First-principles data

crystal & space group & case & theory & adsorption energy of COOH by r2SCAN [eV] & adsorption energy of HCOO by r2SCAN [eV] & adsorption energy of COOH less that of HCOO by r2SCAN [eV] \\
\hline
CuSe & P6$_3$mc & (0001) face, slab: large & r2SCAN & -0.94 & -0.11 & -0.83 \\